Crystal, Symmetry, Theory, r²SCAN bandgap including SOC [eV]
trigonal CsTlZrF6, P312, r²SCAN + SOC, 5.30